DFT results

Formula	Space group	System	Theory	Remark	Result
trigonal KCrOsO6	P312, No. 149	-	DFT-PBEsol	doubtful	volume 14.6 Å³ per atom
Mn3O4	I41/a	neutral O vacancy, 28-atom cell	DFT-PBEsol	-	net magnetic moment of the simulation cell (spin only) 11.98 μB; max. atomic spin moment m_s 3.634 μB
orthorhombic Hf4O(001) slab	Cmce, No. 64	-	DFT-r2SCAN	-	ΔE_ads of undissociated N2 at the r²SCAN level -4.05 eV
W3CoB3	Cmcm	-	DFT-r2SCAN	-	bulk modulus 361 GPa
monoclinic Gd11Y5O24	C2, No. 5	-	DFT-r2SCAN	-	C44 69.0 GPa; C55 50.8 GPa; C66 67.7 GPa; C15 0.1 GPa; C25 0.0 GPa; C35 0.0 GPa
rhombohedral BaZn2(AsO4)2	R-3, No. 148	-	DFT-r2SCAN	-	formation energy per atom -1.88 eV atom⁻¹
orthorhombic Ru3Rh	Pmmn, No. 59	-	DFT-r2SCAN	-	Ru 4d partial density of states at the Fermi level per eV per Ru atom 0.90; Rh 4d partial density of states at the Fermi level per eV per Rh atom 0.64
monoclinic CrTiS4	C2/m, No. 12	-	r²SCAN+rVV10	-	energy cost of exfoliation per unit area (ΔE_exf) 22.3 meV Å⁻²; E_exf 72 meV/atom; exfoliation energy relative to a lower-energy bulk stacking 22.9 meV Å⁻²; monolayer density of states at the Fermi level 0.32 per eV per atom; monolayer WF 6.43 eV
Nb4GaC2	R-3m	+1% uniaxial strain along [11-20]	PET-MAD-S 1.6 (machine-learned potential)	-	volume 14.5 Å³ per atom
cubic ordered Cd0.25Zn0.75Se	P-43m, No. 215	free carriers (electrons)	r²SCAN+SOC	-	S at carrier concentration 1e+18 cm⁻³ and T = 300 K -226 μV K⁻¹; S at carrier concentration 1e+19 cm⁻³ and T = 300 K -78 μV K⁻¹; S at carrier concentration 1e+20 cm⁻³ and T = 300 K -22 μV K⁻¹
tetragonal CaFeRhC2	I-4m2, No. 119	-	DFT-r2SCAN	-	CIELAB lightness L* 71; colour parameter a* -3; CIE b* 5; C*_ab 5
Cr(BF4)2	C2/c	-	r²SCAN+U	-	magnitude of the B quadrupole coupling constant 0.734 MHz; highest pure quadrupole resonance frequency of boron 0.396 MHz
monoclinic HfZr2Pd2Cu2As4	Pm, No. 6	-	DFT-r2SCAN	-	minimum Cu–As interatomic distance 2.39 angstrom; minimum Pd–As interatomic distance 2.48 angstrom; minimum Zr–As interatomic distance 2.65 angstrom; minimum Hf–As interatomic distance 2.74 angstrom
La4GeSe3	I4/mmm	(001) surface, ending in La2Se2 over La2GeSe and, on the other side, ending in La2GeSe over La2Se2	r²SCAN+rVV10	-	mean surface energy γ 0.78 J/m^2; mean direction-averaged surface stress (tensile positive) 1.1 N/m
Ba4Ir3O10	P21/c	-	DFT-r2SCAN	-	optical reflectivity R at 450 nm 18 %; optical reflectivity R at 550 nm 14 %; optical reflectivity R at 633 nm 9 %; optical reflectivity R at 650 nm 8 %
tetragonal Pd5BiSe2	I4/mmm, No. 139	-	DFT-r2SCAN	-	G-modulus 15 GPa; Young's modulus of elasticity 39 GPa